{"formula": "cubic Ti7FeC6N2", "sg": "No. 225", "xc": "r²SCAN", "bulk modulus B_0 [GPa]": 272}
{"formula": "orthorhombic Ca3BCNBr2", "sg": "No. 62", "xc": "r²SCAN", "calculated min. direct gap [eV]": 2.54}
{"formula": "Pb(111) on Ti2N(111) (anti-rutile structure)", "xc": "r2SCAN+rVV10", "interfacial cleavage energy [J/m²]": 1.57, "work of adhesion (limited to the metal's work of cohesion) [J/m²]": 0.931, "Young contact angle θ_Y [degrees]": 0, "vertical distance across the interface [angstrom]": 2.44}
{"formula": "monoclinic Fe5Pt3", "sg": "No. 12", "xc": "r²SCAN", "nearest-neighbour Fe–Pt distance [angstrom]": 2.63}
{"formula": "rhombohedral Pr6MoO12", "sg": "No. 148", "xc": "r2SCAN shifted to the HSE06 gap", "n_⊥c (λ = 589 nm)": 2.20, "refractive index for 589 nm light polarised parallel to the c-axis": 2.16}
{"formula": "tetragonal Ba3Ca4Mg", "sg": "No. 123", "xc": "r²SCAN", "plasma frequency [eV]": 2.26, "RMS Fermi velocity [×10⁵ m/s]": 3.48, "product of resistivity and mean free path [×10⁻¹⁶ Ω m²]": 38.0, "ω_p,min [eV]": 0.36, "ω_p,max [eV]": 2.75, "best-axis ρλ [×10⁻¹⁶ Ω m²]": 25.7}
{"formula": "rhombohedral KLi2Sb", "sg": "No. 166", "xc": "HSE06", "E_f [eV atom⁻¹]": -0.65}
{"formula": "monoclinic SrCa2VF8", "sg": "No. 10", "xc": "r2SCAN+U", "Ca quadrupolar coupling constant C_Q (absolute value) [MHz]": 1.82, "highest ν_NQR(Ca) [MHz]": 0.376, "V_zz(V) [×10²¹ V/m²]": -1.64, "EFG asymmetry (V)": 0.26, "V quadrupolar coupling constant C_Q (absolute value) [MHz]": 2.06, "highest ν_NQR(V) [MHz]": 0.438}